Calculated properties

[r2SCAN+rVV10] Ge₅Sb₁₇Se₇₈ glass (remark: a learned potential made the glass): vibrational entropy at 300 K = 5.34 k_B per atom, zero-point energy = 23.7 meV/atom
[r2SCAN+rVV10] La₀.₈₄Al₀.₁₆O₁.₅ glass (remark: a learned potential made the glass): vibrational entropy at 300 K = 3.04 k_B per atom, zero-point energy = 53.8 meV/atom